With r2SCAN+U, we obtain for CuCo2(AsO4)2 in P-1, #2 an elastic constant C24 of 5.4 GPa, an elastic constant C25 of 14.6 GPa, an elastic constant C26 of -10.4 GPa, an elastic constant C34 of 16.1 GPa, an elastic constant C35 of 25.6 GPa and an elastic constant C36 of -12.3 GPa.
Calculations on the Sc-Cd compound ScCd3 in P63/mmc, #194 with r2SCAN yield an elastic constant C11 of 101 GPa, an elastic constant C12 of 60.7 GPa, an elastic constant C13 of 41.9 GPa, an elastic constant C33 of 139 GPa and an elastic constant C44 of 31.7 GPa.
With r2SCAN+rVV10, we obtain for lithium thallium rhodium chloride (LiTl2RhCl6) in P-3m1, #164 an elastic constant C11 of 48.1 GPa, an elastic constant C12 of 16.9 GPa, an elastic constant C13 of 6.3 GPa, an elastic constant C33 of 38.6 GPa, an elastic constant C44 of 1.7 GPa and an elastic constant C14 of 0.9 GPa.
With r2SCAN, we obtain for Na4MoO2N2 in P-1, #2 an elastic constant C44 of 25.1 GPa, an elastic constant C55 of 24.9 GPa, an elastic constant C66 of 29.1 GPa, an elastic constant C14 of 0.3 GPa, an elastic constant C15 of 7.4 GPa and an elastic constant C16 of -2.1 GPa.
With r2SCAN+rVV10, we obtain for erbium iron iodide (Er7FeI12) in R-3, #148 an elastic constant C11 of 45.2 GPa, an elastic constant C12 of 12.8 GPa, an elastic constant C13 of 11.8 GPa, an elastic constant C33 of 44.7 GPa, an elastic constant C44 of 13.9 GPa and an elastic constant C14 of 1.9 GPa.
With r2SCAN, we obtain for hafnium indium carbide (Hf4InC3) in P63/mmc, #194 an elastic constant C11 of 382 GPa, an elastic constant C12 of 84.7 GPa, an elastic constant C13 of 80.0 GPa, an elastic constant C33 of 315 GPa and an elastic constant C44 of 118 GPa.
Calculations on the Ca-Sc-In compound Ca5ScIn6 in Immm, #71 with r2SCAN yield an elastic constant C44 of 41.9 GPa, an elastic constant C55 of 8.7 GPa and an elastic constant C66 of 37.8 GPa.
With r2SCAN+rVV10, we obtain for In3AsTe3 in Cm, #8 an elastic constant C44 of 21.4 GPa, an elastic constant C55 of 17.5 GPa, an elastic constant C66 of 11.3 GPa, an elastic constant C15 of -1.1 GPa, an elastic constant C25 of 4.2 GPa and an elastic constant C35 of -8.3 GPa.
Calculations on the La-Pd-Zn compound La2Pd4Zn3 in Cmce, #64 with r2SCAN yield an elastic constant C11 of 141 GPa, an elastic constant C12 of 71.3 GPa, an elastic constant C13 of 83.9 GPa, an elastic constant C22 of 137 GPa, an elastic constant C23 of 82.5 GPa and an elastic constant C33 of 138 GPa.
Calculations on LaRh2GaGe in I4mm with r2SCAN yield an elastic constant C11 of 203 GPa, an elastic constant C12 of 96.9 GPa, an elastic constant C13 of 80.3 GPa, an elastic constant C33 of 161 GPa, an elastic constant C44 of 66.7 GPa and an elastic constant C66 of 84.9 GPa.
With r2SCAN, we obtain for Sc2Nb in C2/m an elastic constant C46 of -0.5 GPa.
With r2SCAN, we obtain for the Sr-Au-Sn compound SrAu2Sn2 in P21/m, #11 an elastic constant C11 of 82.7 GPa, an elastic constant C12 of 51.7 GPa, an elastic constant C13 of 70.9 GPa, an elastic constant C22 of 89.6 GPa, an elastic constant C23 of 59.9 GPa and an elastic constant C33 of 98.1 GPa.